Simulation summary

Task: estimate the r2SCAN result for Pa3Pu2O9 in I-4m2, tetragonal.
Answer: energy above hull 29 meV/atom, cohesive energy 7.36 eV/atom, states at Fermi level 0.42 per eV per atom, unenhanced Sommerfeld coefficient 13.9 mJ/(mol K²), density 10.85 g/cm³ and formation energy with spin-orbit coupling -3.707 eV/atom

Q: What does r2SCAN give for SrMg2Zn2Si2 in R-3m?
A: The energy above hull is 118 meV/atom, the cohesive energy is 2.71 eV/atom, the states at Fermi level is 0.24 per eV per atom, the unenhanced Sommerfeld coefficient is 3.99 mJ/(mol K²) and the density is 3.84 g/cm³.

Task: estimate the r2SCAN+rVV10 result for Y2SiCl2 in P-3m1, trigonal.
Answer: isochoric heat capacity (50 K) 31.5 J/(mol K), isochoric heat capacity (100 K) 76.5 J/(mol K), isochoric heat capacity (200 K) 108.0 J/(mol K), isochoric heat capacity (298 K) 116.5 J/(mol K), isochoric heat capacity (600 K) 122.5 J/(mol K) and isochoric heat capacity (1000 K) 124.0 J/(mol K)

Task: estimate the r2SCAN result for La2YScS6 in P21/c, monoclinic.
Answer: vibrational entropy (50 K) 35 J/(mol K), vibrational entropy (100 K) 105 J/(mol K), vibrational entropy (200 K) 231 J/(mol K), vibrational entropy (298 K) 319 J/(mol K), vibrational entropy (600 K) 486 J/(mol K) and vibrational entropy (1000 K) 612 J/(mol K)

Q: What does r2SCAN give for Ta8Sn in I4/mmm, tetragonal?
A: The energy above hull is 60 meV/atom, the cohesive energy is 7.45 eV/atom, the states at Fermi level is 0.96 per eV per atom, the unenhanced Sommerfeld coefficient is 20.43 mJ/(mol K²), the density is 15.68 g/cm³ and the formation energy with spin-orbit coupling is -0.020 eV/atom.

Q: What does r2SCAN+rVV10 give for Ca5Se4S in Immm?
A: The vibrational entropy (50 K) is 26 J/(mol K), the vibrational entropy (100 K) is 104 J/(mol K), the vibrational entropy (200 K) is 238 J/(mol K), the vibrational entropy (298 K) is 330 J/(mol K), the vibrational entropy (600 K) is 499 J/(mol K) and the vibrational entropy (1000 K) is 625 J/(mol K).

Q: What does r2SCAN give for Ti2VIr in P42/mmc, tetragonal?
A: The energy above hull is 78 meV/atom, the cohesive energy is 5.88 eV/atom, the states at Fermi level is 0.77 per eV per atom, the unenhanced Sommerfeld coefficient is 7.28 mJ/(mol K²), the density is 9.48 g/cm³ and the formation energy with spin-orbit coupling is -0.597 eV/atom.

Q: What does r2SCAN+U give for CuMg14MnO16 in Pmmm, orthorhombic?
A: The energy above hull is 32 meV/atom, the states at Fermi level is 0.07 per eV per atom, the unenhanced Sommerfeld coefficient is 5.4 mJ/(mol K²) and the density is 3.95 g/cm³.

Q: What does r2SCAN give for FeNb4C2S4 in P2/m, monoclinic?
A: The energy above hull is 18 meV/atom, the cohesive energy is 6.17 eV/atom, the states at Fermi level is 0.28 per eV per atom, the unenhanced Sommerfeld coefficient is 7.4 mJ/(mol K²) and the density is 5.84 g/cm³.

Q: What does PBEsol+DMFT give for Ta5Mo in Cmmm, orthorhombic (at 16 GPa)?
A: The electronic heat capacity coefficient γ is 14.802 mJ/(mol K²).

Task: estimate the r2SCAN result for SrLa3Cr4O12 in Cm, monoclinic.
Answer: energy above hull 0.0 meV/atom, cohesive energy 6.15 eV/atom, states at Fermi level 0.26 per eV per atom, unenhanced Sommerfeld coefficient 12.0 mJ/(mol K²) and density 6.51 g/cm³

Q: What does PBEsol+DMFT give for Zr4NbGa3 in I4/mmm?
A: The electronic heat capacity coefficient γ is 6.848 mJ/(mol K²).

Task: estimate the r2SCAN+rVV10 result for Ba2SbAs in Cm.
Answer: energy above hull 71 meV/atom, cohesive energy 3.78 eV/atom, states at Fermi level 0.02 per eV per atom, unenhanced Sommerfeld coefficient 0.24 mJ/(mol K²), density 5.39 g/cm³ and formation energy with spin-orbit coupling -1.202 eV/atom

Q: What does a learned potential, harmonic, on a structure that the potential relaxed and DFT didn't give for Na4Mn3Sb2O10 in P-1, triclinic?
A: The ratio of the lowest phonon gap's upper edge to its lower (1 if there is no gap) by a learned potential is 1.02, the zero-point energy by a learned potential is 61.6 meV per atom and the vibrational entropy at 298 K by a learned potential is 380 J/(mol K).

Task: estimate the r2SCAN result for Y2RuIn in P4/mmm, tetragonal.
Answer: energy above hull 0.0 meV/atom, cohesive energy 4.76 eV/atom, states at Fermi level 0.40 per eV per atom, unenhanced Sommerfeld coefficient 3.76 mJ/(mol K²) and density 7.05 g/cm³

Task: estimate the r2SCAN result for Ba2MgTaO6 in Fm-3m, cubic.
Answer: energy above hull 77 meV/atom, cohesive energy 6.10 eV/atom, states at Fermi level 0.48 per eV per atom, unenhanced Sommerfeld coefficient 11.3 mJ/(mol K²), density 6.94 g/cm³ and formation energy with spin-orbit coupling -3.016 eV/atom

Q: What does r2SCAN+U give for Bi2FeAlO6 in R3, rhombohedral?
A: The isochoric heat capacity (50 K) is 38 J/(mol K), the isochoric heat capacity (100 K) is 85 J/(mol K), the isochoric heat capacity (200 K) is 160 J/(mol K), the isochoric heat capacity (298 K) is 198 J/(mol K), the isochoric heat capacity (600 K) is 234 J/(mol K) and the isochoric heat capacity (1000 K) is 244 J/(mol K).

Q: What does PBEsol+DMFT give for Co4PtNi in P-6m2?
A: The electronic heat capacity coefficient γ is 112.92 mJ/(mol K²).

Task: estimate the PBEsol+DMFT result for NbVAu2 in P4/mmm, tetragonal (-1.5% biaxial strain in the (110) plane).
Answer: electronic heat capacity coefficient γ 18.404 mJ/(mol K²)

Q: What does r2SCAN+U give for Ag2NiO2 in R-3m, rhombohedral?
A: The isochoric heat capacity (50 K) is 31.5 J/(mol K), the isochoric heat capacity (100 K) is 66.0 J/(mol K), the isochoric heat capacity (200 K) is 99.0 J/(mol K), the isochoric heat capacity (298 K) is 111.5 J/(mol K), the isochoric heat capacity (600 K) is 121.0 J/(mol K) and the isochoric heat capacity (1000 K) is 123.5 J/(mol K).

Q: What does r2SCAN give for ZrAu2Zn8 in Immm, orthorhombic?
A: The energy above hull is 75 meV/atom, the cohesive energy is 2.38 eV/atom, the states at Fermi level is 0.26 per eV per atom, the unenhanced Sommerfeld coefficient is 6.8 mJ/(mol K²), the density is 9.45 g/cm³ and the formation energy with spin-orbit coupling is -0.179 eV/atom.

Q: What does r2SCAN give for Pd3Pt5 in R-3m, rhombohedral?
A: The energy above hull is 0.0 meV/atom, the cohesive energy is 5.12 eV/atom, the states at Fermi level is 1.93 per eV per atom, the unenhanced Sommerfeld coefficient is 36.48 mJ/(mol K²), the density is 17.78 g/cm³ and the formation energy with spin-orbit coupling is -0.040 eV/atom.

Q: What does PBEsol+DMFT give for Nb2CoSi2 in C2/m, monoclinic?
A: The electronic heat capacity coefficient γ is 6.300 mJ/(mol K²).

Q: What does r2SCAN give for Mg2NiAuN in P4/mmm?
A: The energy above hull is 109 meV/atom, the cohesive energy is 3.75 eV/atom, the states at Fermi level is 0.17 per eV per atom, the unenhanced Sommerfeld coefficient is 1.95 mJ/(mol K²), the density is 7.71 g/cm³ and the formation energy with spin-orbit coupling is -0.496 eV/atom.